Computed values

Task: estimate the HSE06+SOC result for holes in Mg(HSeO3)2 (space group P21/c, no. 14) (remark: The holes are so heavy that they may hop rather than move in bands, which the calculation assumes).
Answer: thermoelectric power at 600 K and a carrier density of 1e+18 cm⁻³ 807 μV/K, thermoelectric power at 600 K and a carrier density of 1e+19 cm⁻³ 609 μV/K, thermoelectric power at 600 K and a carrier density of 1e+20 cm⁻³ 410 μV/K and thermoelectric power at 600 K and a carrier density of 1e+21 cm⁻³ 208 μV/K